HSE06 with spin–orbit coupling run on phosphoryl nitride (PON) [Cc], electrons in the conduction band finished: 900 K Seebeck coefficient when doped to 1e+18 carriers per cubic centimeter = -656 uV/K, 900 K Seebeck coefficient when doped to 1e+19 carriers per cubic centimeter = -458 uV/K, 900 K Seebeck coefficient when doped to 1e+20 carriers per cubic centimeter = -266 uV/K, 900 K Seebeck coefficient when doped to 1e+21 carriers per cubic centimeter = -114 uV/K
r2SCAN+rVV10 with HSE06 band edges run on dipotassium tritelluride (K2Te3) [Pnma], Se atom occupying a Te lattice site (Se_Te), Wyckoff 4c, x = 0.02, y = 0.25, z = 0.7, in the chemical potential limit that most favors the defect finished: formation energy (E_F = E_g/2) = 0.10 eV
r2SCAN with HSE06 band edges run on titanium orthosilicate (TiSiO4) [F-43m], Al atom occupying a Si lattice site (Al_Si), defect formation energy minimized over growth conditions (remark: further charges may be stable) finished: defect formation energy at the valence band maximum (q = 0) = 1.92 eV, defect formation energy at the valence band maximum (q = -1) = 3.67 eV
r2SCAN run on a-Si0.86Na0.14O1.79 (remark: a learned potential made the glass) finished: static dielectric constant = 4.555
HSE06 run on a-Sc0.4O0.6, H atom occupying an O site (H_O) (remark: this method missed its lab check; a learned potential made the glass; only 2 of 6 sites gave a value) finished: standard deviation of the vertical 0 → -1 trap level above the valence band edge, taken over sites = 0.21 eV
r2SCAN run on Ir5RuB4 [C2/m] finished: G = 116 GPa, Young's modulus of elasticity = 310 GPa, transverse contraction ratio = 0.34, volumetric mass density = 15.8 g cm⁻³, incompressibility K = 313 GPa, universal anisotropy = 3.6
r2SCAN+rVV10 run on CmSeI [Pmmn] finished: E_hull = 26 meV per atom, E_coh = 4.57 eV atom⁻¹, volumetric mass density = 6.83 g cm⁻³, total moment μ_tot = 0.00 μB per formula unit, DFT+SOC formation energy = -1.778 eV atom⁻¹
r2SCAN run on Pt7Ni [Fm-3m], +1% biaxial strain in the (001) plane finished: softest optical mode frequency at q = 0 (negative if unstable) = 74.02 1/cm